First-principles data

r2SCAN gives GaInHf$_{2}$Sc$_{2}$N$_{2}$ in P3m1, #156 a net magnetic moment of 0.00 μB/formula unit.
PBEsol gives MoMn in Cmmm (remark: another spin order may be lower) a total spin moment of 1.43 μB per formula unit.
r2SCAN gives LiSnTe2 in C2/c a total magnetic moment per formula unit of 0.00 μB.
r2SCAN predicts that indium oxychloride in Pmmn, #59 has a magnetic moment of 0.00 μB per formula unit.
PBEsol gives double perovskite OsCuBa$_{2}$O$_{6}$ a total magnetic moment of 1.33 μB/formula unit.
r2SCAN gives lutetium chloride in P$\bar{3}$1m, #162 a total magnetic moment per formula unit of 0.00 μB.
LDA gives ReVMo$_{2}$S$_{8}$ in P$\bar{6}$m2, #187 a net moment of 0.00 μB per formula unit.
r2SCAN predicts that SnMg$_{2}$GeN$_{4}$ in Pc, #7 has a magnetic moment per formula unit of 0.00 μB.